Calculations on Au2PbP2 (No. 63) with DFT-r2SCAN yield a magnetic moment of 0.00 Bohr magnetons per atom.

With r2SCAN+U+rVV10, we obtain for ScTi3Cl8 (No. 3) a formation energy from the elements of -1.95 eV per atom.

Calculations on Li6O2(O2) (No. 144) with DFT-r2SCAN yield a magnetic moment of 0.00 Bohr magnetons per atom.

Calculations on CuCd (No. 123) with DFT-PBEsol yield a lowest zone-center optical phonon frequency (negative if imaginary) of 164.0 1/cm.

Calculations on CsSrAs (No. 62) with r2SCAN+rVV10 yield a mean atomic volume of 36.8 Å^3/atom.

Calculations on AlCrO3 (No. 161) with r2SCAN+U yield a crystallographic density Dx of 4.61 g/cm^3.

With DFT-HSE06, we obtain for Li3AuO3 (No. 136) a theoretical band gap Eg of 3.60 eV.

Calculations on the (110) Th2Hg surface (No. 140) with DFT-PBE yield an E_surf of 1.17 J/m2.

With DFT-PBEsol, we obtain for antiperovskite Ni3InN (cell parameters taken from Ni3CdN) an average distance from each atom to its closest neighbor of 2.056 angstrom and an average nearest-neighbor distance at the 12-coordinate In site of 2.685 angstrom.

With r2SCAN+rVV10, we obtain for NbO2F (No. 9) a formation energy from the elements of -3.09 eV per atom.

With DFT-HSE06, we obtain for Cd2HfF8 (No. 121) a B (HSE06) of 102 GPa, a HSE06 shear modulus G of 31 GPa and a Young's modulus E from the HSE06 hybrid functional of 84 GPa.

Calculations on Al-doped Si (4×10¹³ cm⁻³) under +0.3% strain with effective-mass theory with HSE06 parameters and dopant level (remark: the next with an even envelope) yield an energy gap to the next level of 21.8 meV.

Calculations on NiAs-type BaO (No. 194) with DFT-HSE06 yield a theoretical smallest direct band-gap energy Eg,dir of 3.91 eV, a crystallographic density Dx of 6.05 g/cm^3 and a signed distance to the hull of all other phases (positive above) of 127 meV/atom. Experiment gives BaO (NaCl type, Fm-3m) a smallest direct gap of 3.98 eV (single crystal, 2 K, direct gap at X point). Experiment gives BaO (halite, Fm-3m) a density of 6.09 g/cm³ (calculated from molar volume).

With DFT-r2SCAN, we obtain for Cu6TeS2Se3 (P3m1) (remark: doubtful: it includes the strain energy of another functional's geometry) a formation energy from the elements of -0.16 eV per atom.

With DFT-HSE06, we obtain for Ra2LaReO6 (No. 46) (remark: the magnetic order is undecided) a magnetic moment of 0.00 Bohr magnetons per atom.

Calculations on Sc3Co4Al (No. 139) with DFT-r2SCAN yield a crystallographic density Dx of 5.73 g/cm^3, an E_coh of 4.65 eV per atom and a DOS at the Fermi level of 0.294 per eV per atom.